DFT results

SrGaGeH [P3m1]; r2SCAN; lattice vibrational entropy at 50 K 13.6 J/(mol K); lattice vibrational entropy at 100 K 41.6 J/(mol K); lattice vibrational entropy at 200 K 84.4 J/(mol K); lattice vibrational entropy at 298 K 113.6 J/(mol K); lattice vibrational entropy at 600 K 172.0 J/(mol K); lattice vibrational entropy at 1000 K 219.6 J/(mol K)
monoclinic Sn6TeSe3S2 [C2/m, #12]; r²SCAN+rVV10; E_above_hull 65 meV per atom; cohesive energy (E_coh) 3.53 eV/atom; density of states at the Fermi level 0.04 per eV per atom; band-structure Sommerfeld coefficient γ_band 1.1 mJ/(mol K²); volumetric mass density 5.81 g/cm3; formation energy with SOC -0.385 eV/atom
PdTiTeO6 [P-31c]; r2SCAN; lattice vibrational entropy at 50 K 9.0 J/(mol K); lattice vibrational entropy at 100 K 37.8 J/(mol K); lattice vibrational entropy at 200 K 101.7 J/(mol K); lattice vibrational entropy at 298 K 160.2 J/(mol K); lattice vibrational entropy at 600 K 292.5 J/(mol K); lattice vibrational entropy at 1000 K 401.4 J/(mol K)
otavite (CdCO3), P = 6 GPa; PBEsol; lowest optical phonon frequency at Γ (imaginary shown as negative) 58.17 cm⁻¹; isotropically averaged linear thermal expansion coefficient (TEC) at room temperature 5.349 ×10⁻⁶ K⁻¹; Grüneisen coefficient at a temperature of 300 K 0.778; heat capacity at room temperature under constant pressure 80.15 J/(mol K); S_298.15 94.15 J/(mol K) [measured: CdCO3 (G0_2 (calcite type), R-3c) at ambient pressure: heat capacity 82.39 J/(mol K) (298.15 K); CdCO3 (R-3c) at ambient pressure: standard entropy 25.2 cal/(mol K) (298 K); CdCO3 (calcite type, R-3c) at ambient pressure: linear thermal expansion coefficient 18.98 10⁻⁶/K (along c, 298 K)]
amorphous Hf87Zr13 oxide; r²SCAN+rVV10 (remark: a learned potential made the glass); vibrational entropy at room temperature 2.42 k_B per atom; zero-point vibrational energy (ZPVE) 67.6 meV per atom
monoclinic Pd8AgGa2 [C2/m, #12]; r2SCAN; E_above_hull 19 meV per atom; cohesive energy (E_coh) 4.13 eV/atom; density of states at the Fermi level 0.47 per eV per atom; band-structure Sommerfeld coefficient γ_band 12.1 mJ/(mol K²); volumetric mass density 11.07 g/cm3
tetragonal DyCu4Ga8 [I4/mmm, #139]; r²SCAN, harmonic; r2SCAN first phonon gap ω_top/ω_bottom (no gap = 1) 1; r2SCAN ZPE 24.3 meV per atom; r²SCAN-calculated S_vib at 298 K 506 J/(mol K)
triclinic InTiF6 [P-1, #2]; r²SCAN+U; constant-volume heat capacity at 50 K 36.8 J/(mol K); constant-volume heat capacity at 100 K 86.4 J/(mol K); constant-volume heat capacity at 200 K 143.2 J/(mol K); constant-volume heat capacity at 298 K 168.0 J/(mol K); constant-volume heat capacity at 600 K 190.4 J/(mol K); constant-volume heat capacity at 1000 K 196.0 J/(mol K)
monoclinic Rb3ThNp2S6 [C2/m, #12]; r²SCAN+rVV10; E_above_hull 22 meV per atom; cohesive energy (E_coh) 5.02 eV/atom; density of states at the Fermi level 0.36 per eV per atom; band-structure Sommerfeld coefficient γ_band 10.3 mJ/(mol K²); volumetric mass density 5.64 g/cm3; formation energy with SOC -1.867 eV/atom
tetragonal V2MnFeIr2Al2 [P-4m2, #115]; r2SCAN; E_above_hull 49 meV per atom; cohesive energy (E_coh) 5.41 eV/atom; density of states at the Fermi level 0.23 per eV per atom; band-structure Sommerfeld coefficient γ_band 4.40 mJ/(mol K²); volumetric mass density 10.53 g/cm3; formation energy with SOC -0.573 eV/atom
cubic CuMgCr4Se8 [F-43m, #216]; r2SCAN; E_above_hull 16 meV per atom; cohesive energy (E_coh) 3.70 eV/atom; density of states at the Fermi level 0.38 per eV per atom; band-structure Sommerfeld coefficient γ_band 12.5 mJ/(mol K²); volumetric mass density 5.24 g/cm3
rhombohedral U4PuO10 [R-3m, #166]; r²SCAN+U; E_above_hull 13 meV per atom; density of states at the Fermi level 0.18 per eV per atom; band-structure Sommerfeld coefficient γ_band 6.3 mJ/(mol K²); volumetric mass density 11.04 g/cm3; N(E_F) including spin-orbit coupling 0.21 per eV per atom